Computed values

* SrAuIn$_{2}$Ge (strontium gold indium germanide) (No. 107): PBEsol with spin–orbit coupling plasma energy 4.4 eV, root mean square Fermi speed 0.86 ×10⁶ m/s, coupling weighted logarithmic mean phonon energy 9.1 meV, coupling weighted root mean square phonon energy 12 meV, lambda times mean square phonon energy 45 meV², phonon energy below which half of lambda lies 9.5 meV
* Ag$_{6}$TcF$_{12}$ (silver technetium fluoride) (No. 148): DFT-r2SCAN states at the Fermi level 0.40 per eV per atom